Calculated properties

carbon diselenide in P4_2/mnm by HLE17 (remark: doubtful) -> directionally averaged hole effective mass (harmonic mean) 1.380 m_0
Au5Pd4 in I4/mmm by GGA-PBEsol (remark: without LO-TO splitting) -> top zone-centre optical mode 177 cm-1
RuNiLaSrO6 in Pc by r²SCAN+U -> average on-site harmonic force constant for strontium 118 N/m, average on-site harmonic force constant for lanthanum 158 N/m, average on-site harmonic force constant for nickel 190 N/m, average on-site harmonic force constant for ruthenium 571 N/m, average on-site harmonic force constant for oxygen 177 N/m
CaRbH2F in P4/mmm by CAM-B3LYP (remark: without LO-TO splitting) -> top zone-centre optical mode 1137 cm-1